formula & space group & system & theory & remark & result \\
\hline
AgMg$_2$InSe$_4$ (silver magnesium indium selenide) & I$\bar{4}$2m & $\mathrm{Fe_{Mg}}$ defect & r2SCAN+rVV10 with HSE06 band edges & - & (+/0) donor level above the valence band 0.93 eV; (+/0) donor level below the conduction band 1.29 eV \\
strontium tin oxide & Imma & $\mathrm{V_{Sr}}$ defect & r2SCAN with HSE06 band edges & The perfect crystal gains by a distortion that a defect or a carrier set off in another calculation, so it is probably unstable at 0 K, and these numbers are for the undistorted form & (-/2-) double acceptor level above the valence band 1.22 eV; (-/2-) double acceptor level below the conduction band 2.25 eV \\
BiSrSe$_2$F & P4/nmm & $\mathrm{V_{F}}$ defect & DD-RSH-CAM & By its imaginary polar vibration the perfect crystal would distort at 0 K, and these numbers are for the undistorted form & (+/0) donor level above the valence band 0.93 eV; (+/0) donor level below the conduction band 0.00 eV \\
Ca$_4$NiO$_6$ (calcium nickel oxide) & R$\bar{3}$c & $\mathrm{Ni_{Ca}}$ defect, site 6a: 0 0 0.25 & HSE06 & further charges may be stable & (2+/+) double donor level above the valence band 0.24 eV; (2+/+) double donor level below the conduction band 2.80 eV \\
zinc orthosilicate-II & - & $\mathrm{N_{O}}$ defect & r2SCAN with HSE06 band edges & - & (0/-) acceptor level above the valence band 3.06 eV; (0/-) acceptor level below the conduction band 1.68 eV \\
Sr3CaHf4O12 & Pm & Sr vacancy, site 1b at 0.5 0.5 0.44 & HSE06 & - & (2+/+) double donor level above the valence band 0.48 eV; (2+/+) double donor level below the conduction band 5.43 eV; (-/2-) double acceptor level above the valence band 0.95 eV; (-/2-) double acceptor level below the conduction band 4.96 eV \\
SrTe$_3$O$_8$ & P4$_2$/m & $\mathrm{C_{O}}$ defect, Wyckoff position 8k (0.19, 0.59, 0.19) & r2SCAN with HSE06 band edges & further charges may be stable & (+/0) donor level above the valence band 2.21 eV; (+/0) donor level below the conduction band 1.51 eV \\
ABW-type AlRbSiO$_4$ & - & $\mathrm{H_{i}}$ defect & HSE06 & - & (+/-) transition level above the valence band 4.10 eV; (+/-) transition level below the conduction band 2.15 eV \\
amorphous TeO2 & - & Cl on O's site, mean over sites & r²SCAN & the same calculation in HSE06 failed its lab check; a learned potential made the glass & (+/0) donor level above the valence band 2.21 eV; (0/-) acceptor level above the valence band 1.63 eV; (+/-) transition level above the valence band 1.92 eV \\
Ca$_6$HfO$_8$ (calcium hafnium oxide) & Fm$\bar{3}$m & $\mathrm{H_{i}}$ defect & DD-RSH-CAM & - & (+/-) transition level above the valence band 5.57 eV; (+/-) transition level below the conduction band 2.21 eV \\
RbNdMo2O8 & Pbcn & Nd on Mo's site & r2SCAN with HSE06 band edges & 4f levels left out & (0/-) acceptor level above the valence band 3.06 eV; (0/-) acceptor level below the conduction band 2.07 eV; (-/2-) double acceptor level above the valence band 3.33 eV; (-/2-) double acceptor level below the conduction band 1.80 eV; (2-/3-) triple acceptor level above the valence band 3.97 eV; (2-/3-) triple acceptor level below the conduction band 1.16 eV \\
TbPO4 & I41/amd & S on O's site & HSE06 & 4f levels left out & (2+/0) transition level above the valence band 1.61 eV; (2+/0) transition level below the conduction band 6.27 eV; (0/2-) transition level above the valence band 6.26 eV; (0/2-) transition level below the conduction band 1.62 eV \\
aragonite-type barium carbonate & - & $\mathrm{F_{O}}$ defect, on the 8d position, fractional coordinates 0.08, 0.04, 0.82 & DD-RSH-CAM & - & (+/0) donor level above the valence band 5.55 eV; (+/0) donor level below the conduction band 3.55 eV; (0/-) acceptor level above the valence band 5.70 eV; (0/-) acceptor level below the conduction band 3.40 eV \\
A-type yttrium sesquioxide & P$\bar{3}$m1 & vanadium dopant on an yttrium site & HSE06 & - & (2+/+) double donor level above the valence band 1.82 eV; (2+/+) double donor level below the conduction band 3.93 eV; (+/0) donor level above the valence band 2.49 eV; (+/0) donor level below the conduction band 3.26 eV; (0/-) acceptor level above the valence band 4.35 eV; (0/-) acceptor level below the conduction band 1.39 eV \\
wurtzite zinc monoxide & - & nearest-neighbor $\mathrm{Sn_{Zn}}$–$\mathrm{H_{i}}$ pair & r²SCAN & Sn_Zn–H_i(+3) is lower with its parts further apart & (3+/+) transition level above the valence band 0.54 eV \\
Hf2ZrPt4Sb4 & I-42m & Sb vacancy, site 4e at 0 0 0.27 & HSE06 & - & (2-/3-) triple acceptor level above the valence band 1.37 eV; (2-/3-) triple acceptor level below the conduction band 0.10 eV \\
Mg$_3$CaGeN$_4$ & Cm & $\mathrm{V_{Ge}}$ defect & HSE06 & - & (2+/0) transition level above the valence band 0.99 eV; (2+/0) transition level below the conduction band 1.33 eV; (3-/4-) transition level above the valence band 2.12 eV; (3-/4-) transition level below the conduction band 0.20 eV \\
cesium scandium double molybdate & P$\bar{3}$m1 & $\mathrm{Mg_{Sc}}$ defect & DD-RSH-CAM & further charges may be stable & (0/-) acceptor level above the valence band 2.65 eV; (0/-) acceptor level below the conduction band 4.97 eV \\
antiperovskite Ca3SnO & Pm-3m & Sn vacancy & DD-RSH-CAM & further charges may be stable & (2+/+) double donor level above the valence band 0.18 eV; (2+/+) double donor level below the conduction band 0.01 eV; (+/0) donor level above the valence band 0.19 eV; (+/0) donor level below the conduction band 0.00 eV \\
α-quartz silicon(IV) oxide & P3$_2$21 & nearest-neighbor $\mathrm{B_{Si}}$–$\mathrm{Ga_{Si}}$ pair & PBE0 & the host may rearrange around B_Si–Ga_Si(0) & (0/-) acceptor level above the valence band 2.36 eV \\
half-Heusler ScPtSb & F-43m & Te on Sb's site & r2SCAN with HSE06 band edges & further charges may be stable & (+/0) donor level above the valence band 0.90 eV; (+/0) donor level below the conduction band 0.04 eV \\
PtP$_2$S$_6$ & C2 & $\mathrm{V_{Pt}}$ defect & HSE06 & - & (+/0) donor level above the valence band 0.37 eV; (+/0) donor level below the conduction band 1.54 eV; (0/2-) transition level above the valence band 1.71 eV; (0/2-) transition level below the conduction band 0.20 eV; (2-/3-) triple acceptor level above the valence band 1.78 eV; (2-/3-) triple acceptor level below the conduction band 0.13 eV \\
Ca3WO6 & R-3 & interstitial O & HSE06 & further charges may be stable & (+/0) donor level above the valence band 1.52 eV; (+/0) donor level below the conduction band 3.35 eV; (0/2-) transition level above the valence band 3.20 eV; (0/2-) transition level below the conduction band 1.67 eV \\
MgHg$_2$CdTe$_4$ (magnesium mercury cadmium telluride) & I$\bar{4}$2m & $\mathrm{V_{Hg}}$ defect & HSE06 & - & (2+/0) transition level above the valence band 0.12 eV; (2+/0) transition level below the conduction band 0.99 eV; (0/2-) transition level above the valence band 0.53 eV; (0/2-) transition level below the conduction band 0.58 eV \\